Simulation summary

The (110) surface of Pt2Mo-type MoNi2 (Immm) (ending in MoNi2 over MoNi2) was studied in r2SCAN meta-GGA, where its WF equals 4.95 eV. P-3m1 SnSe2(0001) on R-3 ScCl3(0001) was studied in r²SCAN+rVV10 with HSE06 band edges, where its VBO (SnSe2 relative to ScCl3) equals 2.66 eV and its CBO (SnSe2 relative to ScCl3) equals -1.23 eV.